First-principles data

Calculations on C14H14N4O3 in P-1 with r2SCAN+rVV10 yield a mean atoms-in-molecules (AIM) basin volume for C of 9.8 Å^3, a mean atoms-in-molecules (AIM) basin volume for H of 6.2 Å^3, a mean atoms-in-molecules (AIM) basin volume for O of 15.1 Å^3 and a mean atoms-in-molecules (AIM) basin volume for N of 11.5 Å^3.
Calculations on K2MnInBr6 in No. 2 with r2SCAN+U+rVV10 yield a mean atoms-in-molecules (AIM) basin volume for K of 21.7 Å^3, a mean atoms-in-molecules (AIM) basin volume for Mn of 13.0 Å^3, a mean atoms-in-molecules (AIM) basin volume for In of 22.3 Å^3 and a mean atoms-in-molecules (AIM) basin volume for Br of 38.6 Å^3.
Calculations on Ba2SrGa in P4/mmm with r2SCAN yield a mean atoms-in-molecules (AIM) basin volume for Ba of 37.8 Å^3, a mean atoms-in-molecules (AIM) basin volume for Sr of 65.0 Å^3 and a mean atoms-in-molecules (AIM) basin volume for Ga of 47.5 Å^3.
With r2SCAN+rVV10, we obtain for VPS4 in P-1 a mean atoms-in-molecules (AIM) basin volume for V of 10.2 Å^3, a mean atoms-in-molecules (AIM) basin volume for P of 10.0 Å^3 and a mean atoms-in-molecules (AIM) basin volume for S of 25.3 Å^3.
With r2SCAN+rVV10, we obtain for C24H24Cu2N6O12 in No. 2 a mean atoms-in-molecules (AIM) basin volume for N of 10.0 Å^3, a mean atoms-in-molecules (AIM) basin volume for H of 4.8 Å^3, a mean atoms-in-molecules (AIM) basin volume for Cu of 10.0 Å^3, a mean atoms-in-molecules (AIM) basin volume for C of 9.4 Å^3 and a mean atoms-in-molecules (AIM) basin volume for O of 15.4 Å^3.
Calculations on C2H5N2Cl in Cmc21 with r2SCAN+rVV10 yield a mean atoms-in-molecules (AIM) basin volume for C of 8.7 Å^3, a mean atoms-in-molecules (AIM) basin volume for H of 3.7 Å^3, a mean atoms-in-molecules (AIM) basin volume for N of 16.7 Å^3 and a mean atoms-in-molecules (AIM) basin volume for Cl of 34.5 Å^3.
With r2SCAN, we obtain for Y4ZrRh5 in No. 123 a mean atoms-in-molecules (AIM) basin volume for Y of 14.5 Å^3, a mean atoms-in-molecules (AIM) basin volume for Zr of 13.5 Å^3 and a mean atoms-in-molecules (AIM) basin volume for Rh of 24.7 Å^3.
With r2SCAN, we obtain for Rh2(SeO3)3 in P63/m a mean atoms-in-molecules (AIM) basin volume for Rh of 12.2 Å^3, a mean atoms-in-molecules (AIM) basin volume for Se of 17.0 Å^3 and a mean atoms-in-molecules (AIM) basin volume for O of 13.5 Å^3.
With r2SCAN+rVV10, we obtain for Ca2Sn2As3 in No. 12 a mean atoms-in-molecules (AIM) basin volume for Ca of 15.0 Å^3, a mean atoms-in-molecules (AIM) basin volume for Sn of 26.9 Å^3 and a mean atoms-in-molecules (AIM) basin volume for As of 35.4 Å^3.
With r2SCAN, we obtain for BaPdIn6 in No. 123 a mean atoms-in-molecules (AIM) basin volume for Ba of 29.2 Å^3, a mean atoms-in-molecules (AIM) basin volume for Pd of 22.9 Å^3 and a mean atoms-in-molecules (AIM) basin volume for In of 26.8 Å^3.
With r2SCAN, we obtain for Ta6RhPd in No. 200 a mean atoms-in-molecules (AIM) basin volume for Ta of 16.0 Å^3, a mean atoms-in-molecules (AIM) basin volume for Rh of 20.6 Å^3 and a mean atoms-in-molecules (AIM) basin volume for Pd of 19.9 Å^3.
With r2SCAN, we obtain for Rh2PtIn3 in No. 164 a mean atoms-in-molecules (AIM) basin volume for Rh of 18.1 Å^3, a mean atoms-in-molecules (AIM) basin volume for Pt of 20.6 Å^3 and a mean atoms-in-molecules (AIM) basin volume for In of 14.8 Å^3.
With r2SCAN, we obtain for olivine-type Tm2ZnS4 a mean atoms-in-molecules (AIM) basin volume for Tm of 14.5 Å^3, a mean atoms-in-molecules (AIM) basin volume for Zn of 13.3 Å^3 and a mean atoms-in-molecules (AIM) basin volume for S of 29.7 Å^3.
With r2SCAN, we obtain for Ca2NiPd3Ga4 in No. 115 a mean atoms-in-molecules (AIM) basin volume for Ca of 13.8 Å^3, a mean atoms-in-molecules (AIM) basin volume for Ni of 16.6 Å^3, a mean atoms-in-molecules (AIM) basin volume for Pd of 23.3 Å^3 and a mean atoms-in-molecules (AIM) basin volume for Ga of 17.0 Å^3.
With r2SCAN, we obtain for La3Cu3Zn8 in No. 71 a mean atoms-in-molecules (AIM) basin volume for La of 22.3 Å^3, a mean atoms-in-molecules (AIM) basin volume for Cu of 16.3 Å^3 and a mean atoms-in-molecules (AIM) basin volume for Zn of 18.0 Å^3.
Calculations on AgFeF5 in C2/c with r2SCAN+U yield a mean atoms-in-molecules (AIM) basin volume for Ag of 16.2 Å^3, a mean atoms-in-molecules (AIM) basin volume for Fe of 7.1 Å^3 and a mean atoms-in-molecules (AIM) basin volume for F of 15.1 Å^3.
With r2SCAN, we obtain for Na2Yb(CO3)2F in No. 15 a mean atoms-in-molecules (AIM) basin volume for Na of 9.0 Å^3, a mean atoms-in-molecules (AIM) basin volume for Yb of 11.8 Å^3, a mean atoms-in-molecules (AIM) basin volume for C of 3.2 Å^3, a mean atoms-in-molecules (AIM) basin volume for O of 15.8 Å^3 and a mean atoms-in-molecules (AIM) basin volume for F of 15.6 Å^3.
Calculations on Ca8Rh3Au2 in No. 65 with r2SCAN yield a mean atoms-in-molecules (AIM) basin volume for Ca of 16.1 Å^3, a mean atoms-in-molecules (AIM) basin volume for Rh of 39.2 Å^3 and a mean atoms-in-molecules (AIM) basin volume for Au of 48.4 Å^3.
With r2SCAN, we obtain for MgAg4Au2 in No. 1 a mean atoms-in-molecules (AIM) basin volume for Mg of 5.9 Å^3, a mean atoms-in-molecules (AIM) basin volume for Ag of 18.3 Å^3 and a mean atoms-in-molecules (AIM) basin volume for Au of 21.2 Å^3.
With r2SCAN, we obtain for DyAu2Si2 in I4/mmm a mean atoms-in-molecules (AIM) basin volume for Dy of 16.9 Å^3, a mean atoms-in-molecules (AIM) basin volume for Au of 21.6 Å^3 and a mean atoms-in-molecules (AIM) basin volume for Si of 15.6 Å^3.
Calculations on BaBi2O6 in No. 70 with r2SCAN yield a mean atoms-in-molecules (AIM) basin volume for Ba of 26.4 Å^3, a mean atoms-in-molecules (AIM) basin volume for Bi of 13.2 Å^3 and a mean atoms-in-molecules (AIM) basin volume for O of 17.1 Å^3.
Calculations on Ni3IrGe4 in Pm with r2SCAN yield a mean atoms-in-molecules (AIM) basin volume for Ni of 11.9 Å^3, a mean atoms-in-molecules (AIM) basin volume for Ir of 18.5 Å^3 and a mean atoms-in-molecules (AIM) basin volume for Ge of 14.3 Å^3.
Calculations on ErTeI in Pmmn with r2SCAN+rVV10 yield a mean atoms-in-molecules (AIM) basin volume for Er of 16.6 Å^3, a mean atoms-in-molecules (AIM) basin volume for Te of 44.7 Å^3 and a mean atoms-in-molecules (AIM) basin volume for I of 49.3 Å^3.
Calculations on Hf8Ni3Ag in P4/mmm with r2SCAN yield a mean atoms-in-molecules (AIM) basin volume for Hf of 17.7 Å^3, a mean atoms-in-molecules (AIM) basin volume for Ni of 18.3 Å^3 and a mean atoms-in-molecules (AIM) basin volume for Ag of 22.9 Å^3.
Calculations on Li4La3Ge4 in Immm with r2SCAN yield a mean atoms-in-molecules (AIM) basin volume for Li of 3.7 Å^3, a mean atoms-in-molecules (AIM) basin volume for La of 24.6 Å^3 and a mean atoms-in-molecules (AIM) basin volume for Ge of 37.1 Å^3.
Calculations on Sr2Ir2Zn in No. 71 with r2SCAN yield a mean atoms-in-molecules (AIM) basin volume for Sr of 19.1 Å^3, a mean atoms-in-molecules (AIM) basin volume for Ir of 28.5 Å^3 and a mean atoms-in-molecules (AIM) basin volume for Zn of 18.7 Å^3.
With r2SCAN, we obtain for Mg16Al13 in No. 160 a mean atoms-in-molecules (AIM) basin volume for Mg of 8.1 Å^3 and a mean atoms-in-molecules (AIM) basin volume for Al of 33.7 Å^3.
With r2SCAN+U+rVV10, we obtain for Mn(OH)Br in P63mc a mean atoms-in-molecules (AIM) basin volume for Mn of 11.5 Å^3, a mean atoms-in-molecules (AIM) basin volume for O of 15.6 Å^3, a mean atoms-in-molecules (AIM) basin volume for H of 2.1 Å^3 and a mean atoms-in-molecules (AIM) basin volume for Br of 29.4 Å^3.
Calculations on Sc3Zn7Al2 in No. 166 with r2SCAN yield a mean atoms-in-molecules (AIM) basin volume for Sc of 12.7 Å^3, a mean atoms-in-molecules (AIM) basin volume for Zn of 18.5 Å^3 and a mean atoms-in-molecules (AIM) basin volume for Al of 14.2 Å^3.
With r2SCAN, we obtain for Mn2RuAl in No. 216 a mean atoms-in-molecules (AIM) basin volume for Mn of 12.3 Å^3, a mean atoms-in-molecules (AIM) basin volume for Ru of 23.1 Å^3 and a mean atoms-in-molecules (AIM) basin volume for Al of 7.7 Å^3.
With r2SCAN, we obtain for Tl3Cd2F7 in No. 139 a mean atoms-in-molecules (AIM) basin volume for Tl of 29.2 Å^3, a mean atoms-in-molecules (AIM) basin volume for Cd of 13.4 Å^3 and a mean atoms-in-molecules (AIM) basin volume for F of 14.8 Å^3.
Calculations on LaY4Se6 in No. 63 with r2SCAN+rVV10 yield a mean atoms-in-molecules (AIM) basin volume for La of 22.1 Å^3, a mean atoms-in-molecules (AIM) basin volume for Y of 15.8 Å^3 and a mean atoms-in-molecules (AIM) basin volume for Se of 32.4 Å^3.